r2SCAN+rVV10 run on orthorhombic Sn₂TeSe (Pmc2₁) finished: m_h* along a = 0.15 mₑ, b-axis hole effective mass = 0.62 mₑ, c-axis hole effective mass = 1.0 mₑ
r²SCAN run on triclinic ZnAl₂B₂₈ (P1) finished: hole mass 13° off [11̄0] = 0.70 mₑ, hole effective mass at 13 degrees from the direction perpendicular to the ab plane = 1.0 mₑ, hole mass 5° off [110] = 2.7 mₑ
r2SCAN+rVV10 run on rhombohedral SnGe₄Te₄Se (R3m) finished: m_h (∥ ab) = 0.15 mₑ, c-axis hole effective mass = 0.23 mₑ
r2SCAN+rVV10 run on triclinic Sm(NH₂SO₃)₃·H₂O (P1̄) finished: hole mass 22° off [11̄0] = 7.3 mₑ, hole mass 4° off [110] = 28 mₑ
r2SCAN+rVV10 run on triclinic C₂₀H₁₀N₄O₂ (P1̄) finished: hole effective mass at 12° from the normal to the ac plane = 1.8 mₑ, valence-band hole effective mass at an angle of 11° to a = 3.6 mₑ
r²SCAN run on BaInSiH (P3m1) finished: m_h (∥ ab) = 0.25 mₑ, c-axis hole effective mass = 1.3 mₑ
r2SCAN+U run on rhombohedral Ra₂MnB₆O₁₂ (R3̄) finished: m_h (∥ ab) = 4.5 mₑ, c-axis hole effective mass = 18 mₑ
r2SCAN+U run on Ca2CrNbO6 (I4/m) finished: m_h (∥ ab) = 3.3 mₑ
r²SCAN run on Ba2CaIn2O6 (I4/mmm) finished: m_h (∥ ab) = 0.67 mₑ
r2SCAN+rVV10 run on monoclinic RbGeVTe₃ (P2₁/m) finished: b-axis hole effective mass = 0.39 mₑ, c-axis hole effective mass = 1.3 mₑ, hole effective mass perpendicular to the bc plane = 29 mₑ
r²SCAN run on Sr3TeO4Br2 (Amm2) finished: b-axis hole effective mass = 2.4 mₑ, m_h* along a = 2.5 mₑ, c-axis hole effective mass = 14 mₑ
r²SCAN run on triclinic Li₂Ag(CO₃)₂ (P1̄) finished: m_h* along a = 1.8 mₑ
r²SCAN run on monoclinic BeV₂O₆ (C2/c) finished: b-axis hole effective mass = 3.1 mₑ, hole mass 24° off [101] = 4.8 mₑ, hole mass 15° off [101̄] = 18 mₑ
r²SCAN run on LaAcH6 (R-3m) finished: m_h (∥ ab) = 0.30 mₑ, c-axis hole effective mass = 0.31 mₑ
r2SCAN+rVV10 run on monoclinic C₁₄H₁₈O₃ (P2₁) finished: hole mass 9° off the c-axis = 8.9 mₑ, b-axis hole effective mass = 12 mₑ, valence-band hole effective mass at an angle of 9° to the reciprocal axis a* = 26 mₑ
r2SCAN+U+rVV10 run on monoclinic MnScCl₆ (C2) finished: hole mass 11° off [101] = 1.2 mₑ, b-axis hole effective mass = 2.5 mₑ, hole mass 11° off [101̄] = 24 mₑ
r2SCAN+rVV10 run on orthorhombic SrGdAgTe₃ (Cmcm) finished: c-axis hole effective mass = 0.44 mₑ, m_h* along a = 0.60 mₑ, b-axis hole effective mass = 1.2 mₑ
r2SCAN+rVV10 run on monoclinic C₄H₄BrKN₂O₃ (P2₁/c) finished: hole mass 12° off the c-axis = 22 mₑ, valence-band hole effective mass at an angle of 12° to the reciprocal axis a* = 22 mₑ
r²SCAN run on orthorhombic AuInGeS₃ (Cmcm) finished: b-axis hole effective mass = 0.27 mₑ, m_h* along a = 0.87 mₑ, c-axis hole effective mass = 1.1 mₑ
r2SCAN+U run on rhombohedral iron(II) sulfite (R3̄) finished: m_h (∥ ab) = 48 mₑ, c-axis hole effective mass = 19 mₑ
r2SCAN+rVV10 run on KTlI2 (R-3m) finished: m_h (∥ ab) = 1.9 mₑ, c-axis hole effective mass = 0.77 mₑ
r2SCAN+rVV10 run on triclinic C₃₂H₃₀N₂O₈ (P1) finished: hole mass 10° off [11̄0] = 11 mₑ, hole mass 17° off [110] = 26 mₑ
r2SCAN+U run on orthorhombic LiMnCr₂F₈ (Cmm2) finished: c-axis hole effective mass = 15 mₑ
r2SCAN+rVV10 run on rhombohedral Mg₃Al₂Se₆ (R3) finished: m_h (∥ ab) = 4.1 mₑ, c-axis hole effective mass = 0.72 mₑ
r²SCAN run on tetragonal cadmium mercury thiocyanate (I4̄) finished: m_h (∥ ab) = 21 mₑ, c-axis hole effective mass = 7.3 mₑ
r2SCAN+rVV10 run on triclinic C₂₈H₃₆S₂ (P1̄) finished: m_h* along a = 1.5 mₑ, effective mass of holes at 8° to the b-axis = 38 mₑ
r²SCAN run on tetragonal Cs₂SrP₄O₁₂ (I4̄) finished: m_h (∥ ab) = 36 mₑ, c-axis hole effective mass = 18 mₑ
r2SCAN+U+rVV10 run on rhombohedral K₂LiMoCl₆ (R3̄m) finished: m_h (∥ ab) = 3.1 mₑ, c-axis hole effective mass = 8.3 mₑ
r2SCAN+U run on CaZnV2O6 (P-1) finished: valence-band hole effective mass at an angle of 10° to a = 2.0 mₑ, hole effective mass at 14 degrees from the direction perpendicular to the ab plane = 9.3 mₑ, hole effective mass at 3° from the normal to the ac plane = 47 mₑ
r2SCAN+U+rVV10 run on tetragonal Tl₂MnBr₄Cl₂ (I4/mmm) finished: m_h (∥ ab) = 0.69 mₑ
r²SCAN run on monoclinic CsNaCeO₃ (P2₁/m) finished: valence-band hole effective mass at an angle of 9° to the reciprocal axis a* = 2.2 mₑ, b-axis hole effective mass = 8.9 mₑ, hole mass 9° off the c-axis = 10 mₑ
r²SCAN run on GdO2 (C2/m) finished: b-axis hole effective mass = 1.1 mₑ, valence-band hole effective mass at an angle of 13° to the reciprocal axis a* = 1.6 mₑ, hole mass 13° off the c-axis = 3.7 mₑ